Simulation summary

Calculations on AlCs₃Ge₂O₇ in No. 15 with r²SCAN yield a vibrational entropy (50 K) of 61 J/(mol K), a vibrational entropy (100 K) of 143 J/(mol K), a vibrational entropy (200 K) of 266 J/(mol K), a vibrational entropy (298 K) of 359 J/(mol K), a vibrational entropy (600 K) of 554 J/(mol K) and a vibrational entropy (1000 K) of 711 J/(mol K). Calculations on HoOF in R-3m with r²SCAN yield a vibrational entropy (50 K) of 4.5 J/(mol K), a vibrational entropy (100 K) of 17.4 J/(mol K), a vibrational entropy (200 K) of 45.0 J/(mol K), a vibrational entropy (298 K) of 67.8 J/(mol K), a vibrational entropy (600 K) of 114.9 J/(mol K) and a vibrational entropy (1000 K) of 151.8 J/(mol K). Calculations on ZnSr₂P₂ in No. 72 with r²SCAN+rVV10 yield a vibrational entropy (50 K) of 18.5 J/(mol K), a vibrational entropy (100 K) of 59.0 J/(mol K), a vibrational entropy (200 K) of 126.0 J/(mol K), a vibrational entropy (298 K) of 171.5 J/(mol K), a vibrational entropy (600 K) of 256.0 J/(mol K) and a vibrational entropy (1000 K) of 319.5 J/(mol K). With r²SCAN, we obtain for Sn₄RuMg in No. 140 a vibrational entropy (50 K) of 26.4 J/(mol K), a vibrational entropy (100 K) of 83.4 J/(mol K), a vibrational entropy (200 K) of 169.2 J/(mol K), a vibrational entropy (298 K) of 225.0 J/(mol K), a vibrational entropy (600 K) of 327.0 J/(mol K) and a vibrational entropy (1000 K) of 403.2 J/(mol K).